{"compound": "AuZnAs", "space_group": "F-43m", "method": "PBEsol", "unit-cell volume [Å³]": 226.3, "number of atoms in the cell": 12}
{"compound": "MnCuF4", "space_group": "P21/c, no. 14", "method": "PBE+U", "unit-cell volume (12 atoms) [Å³]": 159.6, "volume per atom [Å³]": 13.30}
{"compound": "NbZrN", "space_group": "P4/nmm, no. 129", "method": "r2SCAN", "unit-cell volume (Z = 2) [Å³]": 86.70, "volume per atom [Å³]": 14.45}
{"compound": "Pd2Cr", "space_group": "Cmcm, no. 63", "method": "r2SCAN", "remark": "not the ground state", "unit-cell volume (Z = 4) [Å³]": 179.7, "volume per atom [Å³]": 14.98}
{"compound": "HfBa2Se4", "space_group": "I4/mmm, no. 139", "method": "HSE06", "unit-cell volume [Å³]": 436.8, "number of formula units Z": 2}
{"compound": "zinc-blende BAs", "method": "r2SCAN", "unit-cell volume [Å³]": 109.7, "number of formula units Z": 4}
{"compound": "SrCaCu4", "space_group": "Immm", "method": "r2SCAN", "unit-cell volume [Å³]": 247.8, "number of formula units Z": 2}
{"compound": "ZrTe2", "space_group": "P21/m", "method": "PBEsol", "unit-cell volume (Z = 2) [Å³]": 167.5}